Calculated properties

1. strontium niobium oxide Sr₄Nb₃O₁₀ [I4/mmm, #139]: r2SCAN Im ε_inter at ħω = 3 eV 0.52, Im ε_inter at ħω = 5 eV 2.3
2. cubic RbH(100) on a zinc-blende ZnTe(110) substrate, fit 2: r2SCAN+rVV10 work of interfacial separation 0.161 J m⁻², minimum interfacial distance 3.63 Å, interfacial dipole -0.569 eV
3. Cu3Ag3Sn2In2 [Pm]: PET-OMat-S (machine-learned potential) lowest zone-centre optic mode frequency (negative when imaginary) 32.14 cm^-1
4. scandium telluride Sc₅Te₆ [C2/m, #12]: r2SCAN+rVV10 ΔEf -1.4 eV/atom
5. Li₁₁CuZr₄Nb₄Te₈O₄₈ [P1, #1]: r2SCANh ΔEf -2.1 eV/atom
6. intermetallic MgHfPd₂ [Fm3̄m, #225]: HSE06 ΔEf -0.8 eV/atom
7. BaPb2Se3 [Immm]: r2SCAN+rVV10 mean Bader charge on barium atoms 1.42 e, mean Bader charge on lead atoms 0.95 e, mean Bader charge on selenium atoms -1.11 e
8. BaCuVO₃(PO₄) [Pnma, #62]: r2SCAN+U theoretical min. direct gap 2.36 eV
9. rubidium protactinium tin sulfide RbPaSnS₄ [Imma, #74]: r2SCAN+rVV10 cell volume per atom 30 Å³ per atom
10. monoclinic bismuth titanate, Sn replacing Bi, Wyckoff position 2a (0.45, 0.25, 0.74): r2SCAN with HSE06 band edges 300 K emission peak width (FWHM) for capture of a VBM hole by the -1 charge state 0.61 eV
11. wolframite-type magnesium molybdate, Nb replacing Mo: r2SCAN with HSE06 band edges unpaired-spin count for q = +3 0.00, unpaired-spin count for q = +1 0.00, unpaired-spin count for q = 0 1, unpaired-spin count for q = -1 0.00
12. C₁₀H₁₀AuClN₂S₂ [C2/c, #15]: r2SCAN+rVV10 occupation n_2p per C atom 2.6, centroid of the occupied C 2p PDOS (E_VBM = 0) -5.56 eV, occupation n_3p per S atom 4.3, centroid of the occupied S 3p PDOS (E_VBM = 0) -2.55 eV, occupation n_3p per Cl atom 5.7, centroid of the occupied Cl 3p PDOS (E_VBM = 0) -1.53 eV